## monoclinic Re1 S4 Se2 W2 (Cm), at 1 GPa
rev-vdW-DF2 results
average volume per atom: 18.3 A^3/atom

## monoclinic Al1 Ge6 Nd2 (C2/m), (11-1) surface, terminated by 2 Ge, with Al beneath and, on the other side, terminated by 3 Ge, with 2 Nd beneath
r2SCAN results
mean surface energy γ: 0.85 J/m2
mean tensile surface stress averaged over in-plane directions: 1.3 N/m

## Ti3NbRu4 (P4/mmm)
HSE06 results
theoretical bandgap: 0.00 eV

## tetragonal Ga2 Pt1 Si1 Sr1 (I4mm)
PBEsol results
density of states N(E) averaged over approximately E_F ± 0.2 eV: 0.404 states/eV per atom
shear modulus (VRH average): 33.72 GPa
VRH Young's modulus: 89.50 GPa
elastic stiffness constant C11: 110.1 GPa
elastic stiffness constant C12: 64.11 GPa
elastic stiffness constant C13: 73.48 GPa

## monoclinic Ba2 Ga1 Ge1 N1 (P21/m), holes in the valence band
r²SCAN + SOC results
remark: The undoped crystal's own electrons and holes change the coefficient by 10 μV/K or more up to 10¹⁹ per cm³ at 300 K, up to 10²⁰ at 600 K and up to 10²⁰ at 900 K, and the second set's often at heavier doping and lower temperature too. Those values hang on the gap, and on giving electrons and holes the same relaxation time. r2SCAN usually makes a gap too narrow. HSE06 gives these bands a gap of 0.37 eV
S (900 K, doping 1e+18 cm⁻³): 57 uV/K
S (900 K, doping 1e+19 cm⁻³): 71 uV/K
S (900 K, doping 1e+20 cm⁻³): 139 uV/K
S (900 K, doping 1e+21 cm⁻³): 76 uV/K

## RbLuO2 (P63/mmc)
PBEsol0 results
theoretical lowest direct band-gap energy E_dir: 5.753 eV

## cubic Pb3 Sn1 Te4 (Pm-3m)
r²SCAN + SOC results
remark: The undoped crystal's own electrons and holes change the coefficient by 10 μV/K or more up to 10¹⁹ per cm³ at 300 K, up to 10²⁰ at 600 K and up to 10²⁰ at 900 K, and the second set's often at heavier doping and lower temperature too. Those values, of which some even have their sign reversed, hang on the overlap, and on giving electrons and holes the same relaxation time. r2SCAN can close a real gap. HSE06 gives these bands no gap
undoped Seebeck coefficient at 300 K in the density-of-states scattering model: -35 uV/K
undoped Seebeck coefficient at 600 K in the density-of-states scattering model: -22 uV/K
undoped Seebeck coefficient at 900 K in the density-of-states scattering model: -24 uV/K

## ZrGeTe4 (Cmc21)
PBE0 results
theoretical minimum direct band gap: 1.62 eV

## orthorhombic As1 Ga1 In3 P3 (Amm2), +3% biaxial strain in the (001) plane
LDA results
average volume per atom: 24.8 A^3/atom

## CdInAlSe4 (I-4)
r2SCAN results
frequency of the lowest Γ-point optical mode (negative values denote imaginary frequencies): 61.91 1/cm
mean phonon thermal conductivity κ_ph at a temperature of 300 K: 4.670 W/(m K)
phonon thermal conductivity κ_ph in the plane normal to c at 300 K: 4.282 W/(m K)
c-axis phonon thermal conductivity κ_ph at T = 300 K: 5.447 W/(m K)
orientation-averaged phonon thermal conductivity at 300 K for isotopically pure material: 4.743 W/(m K)

## Ba2MgSn6 (P-3m1), (10-10) surface, 6.0 Å film
r²SCAN+rVV10+SOC results
work function φ: 3.24 eV

## wurtzite BeSe (P63mc)
r2SCAN results
valence-band hole effective mass within the ab plane: 0.70 mₑ
c-axis hole mass m_h,c: 1.2 mₑ

## tetragonal F2 O2 S1 (P41212)
r²SCAN+rVV10 shifted to the HSE06 gap results
ordinary refractive index at 589 nm: 1.49
c-axis refractive index at 589 nm: 1.43

## SnGeTe2 (R3m), Te on Ge's site, in the growth that favours it most
r²SCAN+rVV10 with HSE06 band edges results
remark: further charges may be stable
defect formation energy of the +2 charge state for E_F at the valence band edge: 1.51 eV
defect formation energy of the 0 charge state for E_F at the valence band edge: 0.83 eV

## 4H-AlN, C substitutional on N (C_{N}), site 2a at 0 0 0.31
r²SCAN with HSE06 band edges results
E(-/0) - E_VBM: 1.97 eV
E_CBM - E(-/0): 3.34 eV

## tetragonal Al1 Ge4 La2 Zn3 (P-4m2)
r2SCAN results
magnitude of the Al quadrupole coupling constant: 7.29 MHz
highest Al NQR frequency: 2.19 MHz

## orthorhombic Co1 La2 Rh1 Si4 (Amm2)
r2SCAN results
average volume per atom: 18.6 A^3/atom

## orthorhombic Al3 Ir2 Ni1 Sc1 Zr2 (Amm2)
r2SCAN results
average Bader charge of Sc: 1.60 e
average Bader charge of Zr: 1.64 e
average Bader charge of Ni: -3.01 e
average Bader charge of Ir: -2.95 e
average Bader charge of Al: 1.34 e

## trigonal F6 In1 Mn1 Mo1 (P-31c)
r²SCAN + SOC results
Mo orbital moment for magnetization along the c axis: -0.074 μB
Mo orbital moment for magnetization along [1 −1 0]: -0.066 μB

## tetragonal C1 Ca2 Co1 (I-42d)
r2SCAN results
electron count per formula unit in the interstitial region: 0.04

## Si(NH2)2F2 (C2/m)
r²SCAN+rVV10 results
electron DOS mass m_de: 0.50 mₑ
N_C (300 K): 8.8e+18 cm^-3
energy distance from the lowest conduction band to the next: 1.69 eV
m_h: 1.3 mₑ
density-of-states mass m_d* for holes: 7.6 mₑ
effective density of states at the valence band edge at 300 K: 5.2e+20 cm^-3

## monoclinic Mg6 S5 Se1 (C2/m), (111) surface, Mg2S2-terminated, with Mg2SeS beneath, from the bulk band edges
HSE06 results
valence band maximum below the vacuum level: 5.92 eV

## monoclinic As1 Au2 Ba4 P1 (P2/m)
r²SCAN+rVV10 results
ΔE(VB1–VB2): 0.00 eV

## ScNbFe (Amm2)
r2SCAN results
magnetization: 0.25 T
electron spin polarisation at ε_F: 0.0 %